Calculations on positive charge carriers (holes) in matlockite-type barium hydride chloride with r2SCAN + spin-orbit coupling yield a peak thermoelectric power factor per relaxation time at room temperature of 15 ×10¹⁰ W/(m K² s), a peak thermoelectric power factor per relaxation time at 600 K of 27 ×10¹⁰ W/(m K² s) and a peak thermoelectric power factor per relaxation time at 900 K of 30 ×10¹⁰ W/(m K² s).
Calculations on positive charge carriers (holes) in Ge2MgY2 (#127) with HSE06 + spin-orbit coupling yield a peak thermoelectric power factor per relaxation time at room temperature of 0.026 ×10¹⁰ W/(m K² s), a peak thermoelectric power factor per relaxation time at 600 K of 0.14 ×10¹⁰ W/(m K² s) and a peak thermoelectric power factor per relaxation time at 900 K of 0.44 ×10¹⁰ W/(m K² s).
Calculations on conduction electrons in As2CaMg2 (#164) with r2SCAN + spin-orbit coupling yield a peak thermoelectric power factor per relaxation time at room temperature of 21 ×10¹⁰ W/(m K² s), a peak thermoelectric power factor per relaxation time at 600 K of 51 ×10¹⁰ W/(m K² s) and a peak thermoelectric power factor per relaxation time at 900 K of 81 ×10¹⁰ W/(m K² s).
With r2SCAN + spin-orbit coupling, we obtain for conduction electrons in In2STe2 (#44) a maximum S²σ/τ at room temperature for abs(S) ≥ 100 μV/K of 1.8 ×10¹⁰ W/(m K² s).
With r2SCAN + spin-orbit coupling, we obtain for conduction electrons in barium zirconate (#74) a maximum S²σ/τ at room temperature for abs(S) ≥ 100 μV/K of 13 ×10¹⁰ W/(m K² s).
With HSE06 + spin-orbit coupling, we obtain for electrons in MgSc2SnO6 (R3) a peak thermoelectric power factor per relaxation time at room temperature of 2.9 ×10¹⁰ W/(m K² s), a peak thermoelectric power factor per relaxation time at 600 K of 8.0 ×10¹⁰ W/(m K² s) and a peak thermoelectric power factor per relaxation time at 900 K of 14 ×10¹⁰ W/(m K² s).
Calculations on conduction electrons in AlCuMg2Se4 (#121) with r2SCAN + spin-orbit coupling yield a maximum S²σ/τ at 900 K for abs(S) ≥ 100 μV/K of 8.7 ×10¹⁰ W/(m K² s).
Calculations on electrons in K3SbS4 (Cmc21) with r2SCAN + spin-orbit coupling yield a peak thermoelectric power factor per relaxation time at room temperature of 5.9 ×10¹⁰ W/(m K² s), a peak thermoelectric power factor per relaxation time at 600 K of 9.0 ×10¹⁰ W/(m K² s) and a peak thermoelectric power factor per relaxation time at 900 K of 8.2 ×10¹⁰ W/(m K² s).
Calculations on positive charge carriers (holes) in GeO5SrZr (#15) with HSE06 + spin-orbit coupling yield a peak thermoelectric power factor per relaxation time at room temperature of 30 ×10¹⁰ W/(m K² s), a peak thermoelectric power factor per relaxation time at 600 K of 39 ×10¹⁰ W/(m K² s) and a peak thermoelectric power factor per relaxation time at 900 K of 39 ×10¹⁰ W/(m K² s).
Calculations on conduction electrons in strontium metatantalate (#12) with HSE06 + spin-orbit coupling yield a peak thermoelectric power factor per relaxation time at room temperature of 13 ×10¹⁰ W/(m K² s), a peak thermoelectric power factor per relaxation time at 600 K of 34 ×10¹⁰ W/(m K² s) and a peak thermoelectric power factor per relaxation time at 900 K of 44 ×10¹⁰ W/(m K² s).
Calculations on conduction electrons in Mg2O8Ti3 (#186) with HSE06 + spin-orbit coupling yield a peak thermoelectric power factor per relaxation time at room temperature of 23 ×10¹⁰ W/(m K² s), a peak thermoelectric power factor per relaxation time at 600 K of 40 ×10¹⁰ W/(m K² s) and a peak thermoelectric power factor per relaxation time at 900 K of 47 ×10¹⁰ W/(m K² s).
With r2SCAN + spin-orbit coupling, we obtain for holes in Cs2HgSe2 (Pbam) a peak thermoelectric power factor per relaxation time at room temperature of 10 ×10¹⁰ W/(m K² s), a peak thermoelectric power factor per relaxation time at 600 K of 19 ×10¹⁰ W/(m K² s) and a peak thermoelectric power factor per relaxation time at 900 K of 23 ×10¹⁰ W/(m K² s).
Calculations on conduction electrons in wurtzite-stannite CdCu2Se4Si with r2SCAN + spin-orbit coupling (remark: The undoped crystal's own electrons and holes change the coefficient by 10 μV/K or more up to 10¹⁸ per cm³ at 900 K, and the second set's often at heavier doping and lower temperature too. Those values hang on the gap, and on giving electrons and holes the same relaxation time. r2SCAN usually makes a gap too narrow. HSE06 gives these bands a gap of 1.53 eV) yield a maximum S²σ/τ at 900 K for abs(S) ≥ 100 μV/K of 6.7 ×10¹⁰ W/(m K² s).
With r2SCAN + spin-orbit coupling, we obtain for positive charge carriers (holes) in tristrontium silicate (#130) a peak thermoelectric power factor per relaxation time at room temperature of 46 ×10¹⁰ W/(m K² s), a peak thermoelectric power factor per relaxation time at 600 K of 65 ×10¹⁰ W/(m K² s) and a peak thermoelectric power factor per relaxation time at 900 K of 72 ×10¹⁰ W/(m K² s).
With HSE06 + spin-orbit coupling, we obtain for positive charge carriers (holes) in phospham (#19) a peak thermoelectric power factor per relaxation time at room temperature of 5.0 ×10¹⁰ W/(m K² s), a peak thermoelectric power factor per relaxation time at 600 K of 13 ×10¹⁰ W/(m K² s) and a peak thermoelectric power factor per relaxation time at 900 K of 22 ×10¹⁰ W/(m K² s).
Calculations on conduction electrons in Ba4Nb2O9 (#176) with r2SCAN + spin-orbit coupling yield a peak thermoelectric power factor per relaxation time at room temperature of 13 ×10¹⁰ W/(m K² s), a peak thermoelectric power factor per relaxation time at 600 K of 20 ×10¹⁰ W/(m K² s) and a peak thermoelectric power factor per relaxation time at 900 K of 23 ×10¹⁰ W/(m K² s).
Calculations on electrons in TeO2 (Fdd2) with r2SCAN + spin-orbit coupling yield a peak thermoelectric power factor per relaxation time at room temperature of 7.2 ×10¹⁰ W/(m K² s), a peak thermoelectric power factor per relaxation time at 600 K of 23 ×10¹⁰ W/(m K² s) and a peak thermoelectric power factor per relaxation time at 900 K of 41 ×10¹⁰ W/(m K² s).
Calculations on positive charge carriers (holes) in RhTeY (#216) with HSE06 + spin-orbit coupling yield a maximum S²σ/τ at room temperature for abs(S) ≥ 100 μV/K of 4.2 ×10¹⁰ W/(m K² s), a maximum S²σ/τ at 600 K for abs(S) ≥ 100 μV/K of 14 ×10¹⁰ W/(m K² s) and a maximum S²σ/τ at 900 K for abs(S) ≥ 100 μV/K of 33 ×10¹⁰ W/(m K² s).
With r2SCAN + spin-orbit coupling, we obtain for positive charge carriers (holes) in lanthanum copper oxytelluride (#129) a maximum S²σ/τ at 600 K for abs(S) ≥ 100 μV/K of 13 ×10¹⁰ W/(m K² s).
With r2SCAN + spin-orbit coupling, we obtain for positive charge carriers (holes) in BaCuLaSSe2 (#63) a peak thermoelectric power factor per relaxation time at room temperature of 7.8 ×10¹⁰ W/(m K² s), a peak thermoelectric power factor per relaxation time at 600 K of 22 ×10¹⁰ W/(m K² s) and a peak thermoelectric power factor per relaxation time at 900 K of 32 ×10¹⁰ W/(m K² s).
Calculations on positive charge carriers (holes) in cubic pyrochlore yttrium pyrogermanate with r2SCAN + spin-orbit coupling yield a peak thermoelectric power factor per relaxation time at room temperature of 35 ×10¹⁰ W/(m K² s), a peak thermoelectric power factor per relaxation time at 600 K of 49 ×10¹⁰ W/(m K² s) and a peak thermoelectric power factor per relaxation time at 900 K of 50 ×10¹⁰ W/(m K² s).
With HSE06 + spin-orbit coupling, we obtain for conduction electrons in sodium thiocyanate (#62) a peak thermoelectric power factor per relaxation time at room temperature of 19 ×10¹⁰ W/(m K² s), a peak thermoelectric power factor per relaxation time at 600 K of 44 ×10¹⁰ W/(m K² s) and a peak thermoelectric power factor per relaxation time at 900 K of 59 ×10¹⁰ W/(m K² s).
With r2SCAN + spin-orbit coupling, we obtain for positive charge carriers (holes) in CuNaTe (#129) a peak thermoelectric power factor per relaxation time at room temperature of 7.6 ×10¹⁰ W/(m K² s), a peak thermoelectric power factor per relaxation time at 600 K of 24 ×10¹⁰ W/(m K² s) and a peak thermoelectric power factor per relaxation time at 900 K of 43 ×10¹⁰ W/(m K² s).
With r2SCAN + spin-orbit coupling, we obtain for positive charge carriers (holes) in F6GaRh (#148) (remark: The holes are so heavy that they may hop rather than move in bands, which the calculation assumes) a peak thermoelectric power factor per relaxation time at room temperature of 5.6 ×10¹⁰ W/(m K² s), a peak thermoelectric power factor per relaxation time at 600 K of 3.6 ×10¹⁰ W/(m K² s) and a peak thermoelectric power factor per relaxation time at 900 K of 3.2 ×10¹⁰ W/(m K² s).